NaTbTe2 (sodium terbium telluride) (R-3m, rhombohedral) was studied in DFT-PBEsol, where its unit cell volume (hexagonal axes, 12 atoms) equals 371.5 Å³ and its volume per atom equals 30.96 Å³.
Within optB88-vdW, rock-salt barium oxide (Fm-3m, cubic) is found to have a unit cell volume (Z = 4) of 173.4 Å³ and a volume per atom of 21.67 Å³.
the Y-Al-Sn compound Y2Al2Sn (P4/mbm, tetragonal) was studied in DFT (r2SCAN), where its unit cell volume equals 236.8 Å³ and its number of atoms in the cell equals 10.
the Zr-Ir-Ru compound Zr2IrRu3 (R-3m, rhombohedral) was studied in DFT-PBEsol, where its unit cell volume (hexagonal axes, Z = 3) equals 290.3 Å³.